r2SCAN+rVV10 run on C₈H₆Br₂Cl₂CuN₄ (space group P2₁/c, monoclinic) finished: highest phonon frequency = 3207 cm-1, mean phonon frequency = 891 cm-1, Debye temperature of the mean phonon frequency = 1710 K, widest phonon gap = 1579 cm-1, zero point energy = 165.8 meV/atom, isochoric specific heat at 298 K = 0.611 J/(g K)
r2SCAN+rVV10 run on Zr₂TiS₆ (space group C2/m, monoclinic) finished: highest phonon frequency = 371 cm-1, highest longitudinal phonon frequency at gamma = 369 cm-1, mean phonon frequency = 222 cm-1, Debye temperature of the mean phonon frequency = 426 K, widest phonon gap = 0 cm-1, zero point energy = 41.3 meV/atom
DFT-r2SCAN run on Ag₆SnF₁₂ (space group R3̄, rhombohedral) (remark: may be too low, without LO-TO splitting) finished: highest phonon frequency = 558 cm-1
r2SCAN+rVV10 run on Ag₂ScAlSe₄ (space group Pmn2₁, orthorhombic) finished: highest phonon frequency = 382 cm-1, highest longitudinal phonon frequency at gamma = 381 cm-1, mean phonon frequency = 155 cm-1, Debye temperature of the mean phonon frequency = 298 K, widest phonon gap = 49 cm-1, zero point energy = 28.9 meV/atom
DFT-r2SCAN run on BaPd(SO₄)₂ (space group C2/m, monoclinic) finished: highest phonon frequency = 1288 cm-1, highest longitudinal phonon frequency at gamma = 1288 cm-1, mean phonon frequency = 472 cm-1, Debye temperature of the mean phonon frequency = 906 K, widest phonon gap = 245 cm-1, zero point energy = 87.8 meV/atom
DFT-r2SCAN run on Cs₂LiVO₄ (space group Cmc2₁, orthorhombic) finished: highest phonon frequency = 887 cm-1, highest longitudinal phonon frequency at gamma = 887 cm-1, mean phonon frequency = 317 cm-1, Debye temperature of the mean phonon frequency = 608 K, widest phonon gap = 273 cm-1, zero point energy = 59.0 meV/atom
DFT-r2SCAN run on LiO2 (space group Pbca) (remark: may be too low, without LO-TO splitting) finished: highest phonon frequency = 1233 cm-1
DFT-r2SCAN run on cubic Laves phase LaNi₂ finished: highest phonon frequency = 214 cm-1, mean phonon frequency = 129 cm-1, Debye temperature of the mean phonon frequency = 248 K, widest phonon gap = 0 cm-1, zero point energy = 24.0 meV/atom, isochoric specific heat at 298 K = 0.282 J/(g K)
r2SCAN+rVV10 run on CoTeSe₂ (space group P2₁/m, monoclinic) finished: highest phonon frequency = 269 cm-1, mean phonon frequency = 150 cm-1, Debye temperature of the mean phonon frequency = 288 K, widest phonon gap = 18 cm-1, zero point energy = 27.9 meV/atom, isochoric specific heat at 298 K = 0.275 J/(g K)
DFT-r2SCAN run on D023-ZrGa3 (space group I4/mmm) finished: highest phonon frequency = 255 cm-1, mean phonon frequency = 153 cm-1, Debye temperature of the mean phonon frequency = 293 K, widest phonon gap = 0 cm-1, zero point energy = 28.4 meV/atom, isochoric specific heat at 298 K = 0.316 J/(g K)
r2SCAN+rVV10 run on Cu₂Pt(NH₃)₂(CN)₆ (space group P3̄m1, trigonal) finished: highest phonon frequency = 3561 cm-1
r2SCAN+rVV10 run on BiInSe₂ (space group C2/m, monoclinic) (remark: has imaginary modes; may be too low, without LO-TO splitting) finished: highest phonon frequency = 214 cm-1
r2SCAN+rVV10 run on Cs₄Sb₂O₅ (space group Cm, monoclinic) finished: highest phonon frequency = 728 cm-1, highest longitudinal phonon frequency at gamma = 727 cm-1
r2SCAN+rVV10 run on Cd₃Tl₂Sb₃ (space group C2/m, monoclinic) finished: highest phonon frequency = 166 cm-1, mean phonon frequency = 80 cm-1, Debye temperature of the mean phonon frequency = 154 K, widest phonon gap = 10 cm-1, zero point energy = 15.0 meV/atom, isochoric specific heat at 298 K = 0.177 J/(g K)
r2SCAN+rVV10 run on Ca2P2Se6 (space group R-3) finished: highest phonon frequency = 488 cm-1, mean phonon frequency = 192 cm-1, Debye temperature of the mean phonon frequency = 369 K, widest phonon gap = 120 cm-1, zero point energy = 35.8 meV/atom, isochoric specific heat at 298 K = 0.368 J/(g K)
DFT-r2SCAN run on Sm₃SbO₇ (space group Cmcm, orthorhombic) finished: highest phonon frequency = 757 cm-1, mean phonon frequency = 326 cm-1, Debye temperature of the mean phonon frequency = 626 K, widest phonon gap = 6 cm-1, zero point energy = 60.7 meV/atom, isochoric specific heat at 298 K = 0.317 J/(g K)
r2SCAN+U run on orthorhombic lanthanum manganite (remark: has imaginary modes; may be too low, without LO-TO splitting) finished: highest phonon frequency = 561 cm-1
DFT-r2SCAN run on Sr₃Sc(BO₃)₃ (space group R3̄, rhombohedral) finished: highest phonon frequency = 1361 cm-1, highest longitudinal phonon frequency at gamma = 1350 cm-1, mean phonon frequency = 475 cm-1, Debye temperature of the mean phonon frequency = 911 K, widest phonon gap = 250 cm-1, zero point energy = 88.4 meV/atom
DFT-r2SCAN run on YNi2Ge2 (space group I4/mmm) finished: highest phonon frequency = 265 cm-1, mean phonon frequency = 169 cm-1, Debye temperature of the mean phonon frequency = 324 K, widest phonon gap = 0 cm-1, zero point energy = 31.4 meV/atom, isochoric specific heat at 298 K = 0.333 J/(g K)